Calculated properties

LMBJ gives AgBC4N4 (silver tetracyanoborate) (No. 215) a calculated band gap of 4.51 eV.
r2SCAN gives AuPdSr6Ba2 (No. 225) a modulus of elasticity in shear of 10.8 GPa, a Young's modulus E of 27.3 GPa, a Poisson ratio of 0.26, a crystallographic density D_x of 3.84 g/cm^3, a B of 18.8 GPa and a universal anisotropy factor A_U of 0.09.
PBEsol predicts that PbSi4 (No. 44) (in the SnSi4 lattice) has a Voigt–Reuss–Hill shear modulus of 43.41 GPa, a Hill-averaged Young's modulus of 110.6 GPa, a polycrystalline Poisson's ratio ν (Hill average) of 0.274, a longitudinal sound velocity v_l (polycrystalline) of 5.436 km s⁻¹, a shear sound speed (polycrystalline) of 3.035 km s⁻¹ and a Debye temperature derived from elastic moduli of 356.2 K.
r²SCAN with HSE06 band edges gives Pm on the Mg site (Pm_{Mg}) in ilmenite magnesium metatitanate (remark: further charges may be stable; 4f levels left out) a charge-state transition level (+/0) referenced to the VBM of 4.21 eV and a charge-state transition level (+/0) under the CBM of 1.10 eV.
r²SCAN with HSE06's shift predicts that glassy In0.18As0.06Te0.58Se0.18 (remark: a learned potential made the glass) has a refractive index (1550 nm) of 4.143.
PBEsol+DMFT predicts that WMoAuAl5 (Pmm2) has a calculated band gap of 0.00 eV.
HSE06 predicts that La on the Y site (La_{Y}) in NiYGe (No. 62) (substitution level 1/8) has a density of states N(E) averaged over approximately E_F ± 0.4 eV of 0.435 states/eV per atom.
r²SCAN+DMFT at 600 K with a fixed double counting, paramagnetic gives TiMnN (No. 123) (double counting: fixed, bands: r2scan, kelvin: 600) a DMFT bandgap E_g in the PM phase of 0.0 eV, a maximum persistent local magnetic moment along one axis in the paramagnetic state (DMFT) of 1.47 μB and a maximum instantaneous local moment along a single axis (DMFT) of 2.45 μB.
r2SCAN predicts that CuLi6B4O10 (No. 2) has a F_vib including zero-point energy at 50 K of 101 meV atom⁻¹, a F_vib including zero-point energy at 100 K of 100 meV atom⁻¹, a F_vib including zero-point energy at 200 K of 94 meV atom⁻¹, a F_vib including zero-point energy at 298 K of 83 meV atom⁻¹, a F_vib including zero-point energy at 600 K of 18 meV atom⁻¹ and a F_vib including zero-point energy at 1000 K of -118 meV atom⁻¹.
r2SCAN predicts that Pt2Au2ZrO5 (C2/m) has a maximum atomic magnetic moment μ_max of 0.44 μB, a saturation magnetisation μ_0M_s of 0.00 T and a min(E_non-FM) − E_FM of -6 meV per magnetic atom.
r2SCAN predicts that TaGe (P213) has a ΔH_f of -0.32 eV per atom.
HSE06+BSE gives La2Br4ICl (No. 38) (P = 1 GPa) (remark: doubtful) an E_B of the lowest-lying direct exciton of 0.734 eV and an index of refraction at 589 nm (excitons included) of 2.214.
PET-OMAD-S (machine-learned potential) gives Sc2PBi (P63/mmc) (+1% biaxial strain in the (11-20) plane) (remark: without LO-TO splitting) a highest Γ-point phonon frequency of 335 cm-1.
r2SCAN gives Fe3Sb (No. 225) a log-log slope of magnetic moment versus volume of 0.97 and a B of 135 GPa.
r2SCAN predicts that In4Ni4Sr3 (No. 217) has a small-sphere absorption in water over the 400–700 nm range of 24 μm²/μm³ and a small-sphere absorption in water over the 700–1350 nm range of 7.7 μm²/μm³.
r²SCAN+U gives WYbBa2O6 (No. 2) a ΔH_f of -3.09 eV per atom.
RPBE predicts that a (0001) slab of Cu16Ti3O (No. 147) (slab: large) has a DFT (RPBE) adsorption energy for H* of -0.10 eV, a DFT (RPBE) adsorption energy for Cl* of -0.78 eV and a DFT-RPBE ΔΔE_ads(H − Cl) of 0.68 eV.
r2SCAN gives YHfNi4Ga2 (P-6m2) a ΔH_f of -0.57 eV per atom.
r2SCAN gives Cu2CaSrO4 (No. 38) a ratio of bulk to shear moduli (K/G) of 2.59, a longitudinal wave velocity of 5.74 km s⁻¹, a transverse wave speed c_T of 2.90 km s⁻¹, a mean acoustic wave velocity of 3.25 km s⁻¹, a Θ_D of 407 K and a lower limit of lattice thermal conductivity of 1.1 W/(m·K).
r2SCAN gives Mg6CdZnO8 (P4/mmm) a modulus of elasticity in shear of 105 GPa, a Young's modulus E of 259 GPa, a Poisson ratio of 0.24, a crystallographic density D_x of 4.70 g/cm^3, a B of 166 GPa and a universal anisotropy factor A_U of 0.15.
r2SCAN predicts that PrInO3 (Pnma) (at 300 K) has a lattice thermal conductivity κ_L of 3.9 W/(m·K), a k_L (no isotope scattering) of 3.9 W/(m·K), a lattice thermal conductivity including grain-boundary scattering (100 nm grains) of 2.7 W/(m·K), a phonon thermal diffusivity of 1.6 mm²/s, an isochoric heat capacity Cv of 2.47 MJ/(m³ K) and a mode-heat-capacity-weighted average anharmonic linewidth as a percentage of frequency of 3.4.
r²SCAN+U+rVV10 predicts that MgV2F12 (P21) has a sliding barrier ΔE_slide of 1.00 meV Å⁻² and an energy barrier for interlayer sliding at the more resistant gap if two exist of 1.00 meV Å⁻².
HSE06 gives Mg2Sn3Se2Te3 (No. 71) (+0.75% equibiaxial strain in (001)) a longest Te bond length in the first coordination shell of 3.178 angstrom and a (001) out-of-plane strain of -0.461 %.
r²SCAN+U predicts that CrMgY2O6 (No. 2) has an electron DOS mass m_de of 5.4 m₀, a conduction-band effective DOS at 300 K of 3.2e+20 cm⁻³, a spacing of the two lowest conduction bands in the spin channel of the CBM of 1.47 eV, an effective hole mass of 6.6 m₀, a density-of-states mass m_d* for holes of 9.9 m₀ and a hole effective density of states (Nv) at 300 K of 7.8e+20 cm⁻³.